Calculated properties

Gd2S3-type scandium(III) oxide
functional: r2SCAN
unit cell volume: 206.4 Å³
number of atoms in the cell: 20

tetragonal La2Pd2PNO2 (P4mm, no. 99)
functional: r2SCAN
remark: doubtful: this method may have relaxed the cell to another structure than the given one
unit cell volume (Z = 1): 140.1 Å³

tetragonal CaHfPt2Sn (I-4m2, no. 119)
functional: HSE06
unit cell volume (10 atoms): 219.6 Å³

YAl3N4 (Pm-3m)
functional: PBE
unit cell volume (Z = 1): 84.29 Å³
volume per atom: 10.54 Å³

monoclinic W3Pt (P2/m, no. 10)
functional: PBE
unit cell volume: 128.7 Å³
number of atoms in the cell: 8
volume per atom: 16.09 Å³

tetragonal YTiRh2 (P4/mmm, no. 123)
functional: HSE12s
unit cell volume (Z = 1): 68.07 Å³

hexagonal niobium monoarsenide (P63/mmc, no. 194)
functional: PBEsol
unit cell volume (4 atoms): 68.39 Å³

AgBi2S3F (P21/m)
functional: PET-MAD-S 1.6 (machine-learned potential)
unit cell volume: 307.5 Å³
number of formula units Z: 2

rhombohedral Tl4Y3NpSe8 (R-3m, no. 166)
functional: r2SCAN+rVV10
unit cell volume (hexagonal axes): 1389 Å³
number of atoms in the cell: 48
volume per atom: 28.94 Å³

cubic lead hafnium oxide
functional: AM05
unit cell volume (5 atoms): 69.08 Å³

HgV2O6 (Pbcn)
functional: r2SCAN+rVV10
unit cell volume (Z = 4): 404.3 Å³
volume per atom: 11.23 Å³

hexagonal HfPtZn4 (P6/mmm, no. 191)
functional: r2SCAN
unit cell volume (Z = 1): 90.69 Å³

trigonal Ag2Au2Sn (P3m1, no. 156)
functional: PET-MAD-S 1.6 (machine-learned potential)
unit cell volume: 105.0 Å³
number of atoms in the cell: 5

Cu3ZnAl2 (P4/mmm)
functional: r2SCAN
unit cell volume: 76.33 Å³
number of formula units Z: 1

orthorhombic Ca4SiS2 (Cmmm, no. 65)
functional: r2SCAN
unit cell volume: 396.1 Å³
number of atoms in the cell: 14

tetragonal GeSnO2 (P4mm, no. 99)
functional: rVV10
unit cell volume: 67.21 Å³
number of formula units Z: 1

tetragonal Sr2Pt3LiSn4 (P-4m2, no. 115)
functional: SOGGA
unit cell volume: 225.5 Å³
number of atoms in the cell: 10
volume per atom: 22.55 Å³

monoclinic Si3O6S (Cm, no. 8)
functional: r2SCAN+rVV10
unit cell volume (Z = 8): 1577 Å³

orthorhombic Zr2TaC3 (Immm, no. 71)
functional: PBEsol
unit cell volume: 144.8 Å³
number of formula units Z: 2

KCuFe2S4 (I-4m2)
functional: r2SCAN
unit cell volume: 323.8 Å³
number of formula units Z: 2

TiO2 (P42nm)
functional: MACE-MPA-0 (machine-learned potential)
unit cell volume: 64.45 Å³
number of formula units Z: 2

Y3PdAg2 (P-3m1)
functional: LDA
unit cell volume: 128.7 Å³
number of formula units Z: 1

Rb4MnCl6 (R-3c)
functional: r2SCAN+U+rVV10
unit cell volume (hexagonal axes, Z = 6): 2003 Å³

trigonal TiZr2O6 (P-3m1, no. 164)
functional: PBEsol
unit cell volume (9 atoms): 92.32 Å³

orthorhombic Sr2NiAgSi6 (Amm2, no. 38)
functional: HISS
unit cell volume: 363.3 Å³
number of formula units Z: 2
volume per atom: 18.17 Å³

NiB4O7 (Cmcm)
functional: r2SCAN+U
unit cell volume: 357.6 Å³
number of atoms in the cell: 48

orthorhombic Ti3CrAl2 (Cmmm, no. 65)
functional: r2SCAN
unit cell volume (Z = 4): 365.3 Å³
volume per atom: 15.22 Å³

tetragonal BaSrZr2O6 (P4/mmm, no. 123)
functional: PET-OMAD-S (machine-learned potential)
unit cell volume (10 atoms): 143.5 Å³

CoNi2Cu (P2/m)
functional: LDA
unit cell volume: 40.80 Å³
number of atoms in the cell: 4

tetragonal UNi5Al2 (I4/mmm, no. 139)
functional: MACE-MPA-0 (machine-learned potential)
unit cell volume: 209.6 Å³
number of atoms in the cell: 16

tetragonal AgAuCo2In8 (P422, no. 89)
functional: PBEsol
unit cell volume: 235.5 Å³
number of formula units Z: 1

rhombohedral Nb2NiAl3 (R-3m, no. 166)
functional: MACE-MPA-0 (machine-learned potential)
unit cell volume (hexagonal axes): 271.3 Å³
number of atoms in the cell: 18
volume per atom: 15.07 Å³